Computed values

* Zr3Nb3Ir2 (space group Pmm2, #25): DFT (PBEsol) volume of the unit cell 142.5 Å³, number of formula units Z 1, volume per atom 17.82 Å³
* BaSnCl4 (space group P4/mmm, #123): PET-MAD-S 1.6 (machine-learned potential) volume of the unit cell 179.9 Å³, number of atoms in the cell 6, volume per atom 29.98 Å³